Calculations on MnPd3SiGe (Pnma, orthorhombic) with GGA-PBE yield a unit-cell volume of 352.1 Å³ and a number of atoms in the cell of 24.

Calculations on Cd2ZnSTe2 (Cm) with PET-OMAD-S (machine-learned potential) yield a unit cell volume (Z = 2) of 343.8 Å³.

With GGA-PBEsol, we obtain for Ca2HfOS3 (Immm, orthorhombic) a unit cell volume (14 atoms) of 287.2 Å³.

Calculations on CaZnSn (P63mc, hexagonal) with r²SCAN yield a cell volume V of 141.4 Å³, a number of atoms in the cell of 6 and a volume per atom of 23.57 Å³.